| formula | space group | case | method | result |
|---|---|---|---|---|
| BiAlO3 | #148 | at 600 K | r2SCAN+rVV10 | phonon thermal conductivity 6.1 W/m·K; lattice contribution to thermal conductivity in the isotopically pure limit 6.1 W/m·K; lattice thermal conductivity of a polycrystal with 100 nm grains 4.1 W/m·K; thermal diffusivity due to phonons 2.3 mm²/s; volumetric heat capacity at constant volume 2.69 MJ/(m³ K); mode-heat-capacity-weighted average anharmonic linewidth as a percentage of frequency 2.9 |
| CaMn2PN | #63 | at 300 K | DFT-r2SCAN | phonon thermal conductivity 11 W/m·K; lattice contribution to thermal conductivity in the isotopically pure limit 11 W/m·K; lattice thermal conductivity of a polycrystal with 100 nm grains 7.2 W/m·K; thermal diffusivity due to phonons 4.6 mm²/s; volumetric heat capacity at constant volume 2.44 MJ/(m³ K); mode-heat-capacity-weighted average anharmonic linewidth as a percentage of frequency 1.0 |
| BaP3 | P21/c | at 600 K | r2SCAN+rVV10 | phonon thermal conductivity along the a axis 0.97 W/m·K; κL,b 0.80 W/m·K; lattice part of the thermal conductivity along c 1.1 W/m·K |
| KNa2P3O9 | P-1 | at 300 K | DFT-r2SCAN | phonon thermal conductivity along the a axis 1.2 W/m·K; κL,b 1.0 W/m·K; lattice part of the thermal conductivity along c 1.1 W/m·K |